First-principles data

Al4V2Sc (space group I4/mmm) / r2SCAN / elastic stiffness C11: 203 GPa / elastic stiffness C12: 90.9 GPa / elastic stiffness C13: 41.2 GPa / elastic stiffness C33: 231 GPa / elastic stiffness C44: 93.0 GPa / elastic stiffness C66: 115 GPa
Co6RhRu3 (space group P3m1), +3% uniaxial strain along [1-100] / r2SCAN / spin polarisation of the electronic states near the Fermi level: -18.27 % / highest spin magnetic moment among all atomic sites: 2.037 μ_B
ZnGeAsP (space group I212121) / HSEsol / calculated smallest direct band-gap energy E_g,dir: 1.72 eV / calculated SOC-corrected band gap: 1.58 eV / mass per unit volume: 4.87 g/cm^3 / formation energy with respect to competing phases: 7 meV/atom
Al4FeHf (space group Pmma) / r2SCAN / intraband plasma frequency: 2.34 eV / v_F,rms: 2.97 ×10⁵ m/s / ρλ: 29.6 ×10⁻¹⁶ Ω m² / ω_p,min: 1.77 eV / highest plasma frequency ω_p in any direction: 2.69 eV / product of bulk resistivity and mean free path (ρ_0λ) along the optimal axis: 23.7 ×10⁻¹⁶ Ω m²
CuLiO2 (space group I41/amd) / r2SCAN+U / mass per unit volume: 4.66 g/cm^3 / formation energy with respect to competing phases: 32 meV/atom
SnZnAu2Li4 (space group P-4m2) / r2SCAN / DOS at E_F with SOC: 0.29 per eV per atom
magnesium indium telluride (space group I-4) / Boltzmann equation in r2SCAN+rVV10 / coherence fraction κ_C/(κ_P + κ_C) at room temperature from r2SCAN BTE calculations: 1.35 % / κ_L,max/κ_L,min at room temperature (r2SCAN, BTE): 1.21 / 300 K lattice thermal conductivity (LTC) in the lowest-κ direction from r2SCAN Boltzmann transport calculations: 2.62 W/mK / average phonon linewidth-to-frequency ratio at room temperature from the Boltzmann transport equation with r2SCAN: 1.09 % / mean κ_lat at room temperature obtained by solving the phonon Boltzmann equation with r2SCAN force constants: 2.80 W/mK
Cu2MoO4 (space group Fddd) / HSE06 / calculated band gap: 2.54 eV